Crystal  Symmetry  Theory  Result
Al2NP  P3m1, trigonal  DFT (r2SCAN)  unit cell volume 59.78 Å³; number of atoms in the cell 4; volume per atom 14.94 Å³
calcium sulfate  F-43m, cubic  DFT (PBEsol)  unit cell volume 608.7 Å³; number of atoms in the cell 24; volume per atom 25.36 Å³
β-germanium nitride  P6_3/m, hexagonal  DFT (PBE)  unit cell volume (14 atoms) 178.1 Å³; volume per atom 12.72 Å³
BeN2OZn3  P4/mmm, tetragonal  LAK  unit cell volume 73.25 Å³; number of formula units Z 1; volume per atom 10.46 Å³
ordered In0.5Ga0.5P0.5Sb0.5  Pm, monoclinic  DFT (PBEsol)  unit cell volume (12 atoms) 322.2 Å³; volume per atom 26.85 Å³
Cr2MoN4V  Pmm2, orthorhombic  DFT (PBEsol)  unit cell volume (Z = 1) 68.02 Å³; volume per atom 8.502 Å³
vanadium dioxide(R)  -  MACE-MPA-0 (machine-learned potential)  unit cell volume (6 atoms) 62.04 Å³
ordered Cd0.5Zn0.5O  P3m1, trigonal  PET-OMAD-S+D3(BJ) (machine-learned potential)  unit cell volume 162.4 Å³; number of atoms in the cell 12
BrCeCl2  P2_1/m, monoclinic  r2SCAN+U  unit cell volume (Z = 2) 223.0 Å³
ordered Ga0.25Sc0.75N  P-6m2, hexagonal  DFT (PBEsol)  unit cell volume 101.4 Å³; number of atoms in the cell 8; volume per atom 12.67 Å³
C5Ge3  P-43m, cubic  LAK  unit cell volume (Z = 1) 84.47 Å³
MgHgTe2  P3m1  hybrid DFT (HSE06)  unit cell volume 138.3 Å³; number of formula units Z 1; volume per atom 34.57 Å³